We ran r2SCAN on TiP2 (space group I4/mcm) and found that its Ti-site V$_{zz}$ is 0.10 ×10²¹ V/m², its η$_Q$(Ti) is 0.00, its absolute value of eQV_zz/h at the titanium nucleus is 0.623 MHz, its maximum titanium nuclear quadrupole resonance (NQR) frequency is 0.134 MHz, its P-site V$_{zz}$ is 4.73 ×10²¹ V/m² and its η$_Q$(P) is 0.75.
We ran r2SCAN+rVV10 on BiCl$_6$CuK (space group C2, no. 5) and found that its net magnetic moment μ is 0.11 μB/atom.
We ran r2SCAN on HLaS (space group P6$_3$/mmc, no. 194) and found that its softest optical mode frequency at q = 0 (negative if unstable) is 95.23 cm-1.
We ran r2SCAN on V2Rh5Ga (space group Pbam) and found that its absolute value of eQV_zz/h at the gallium nucleus is 14.4 MHz and its maximum gallium nuclear quadrupole resonance (NQR) frequency is 7.21 MHz.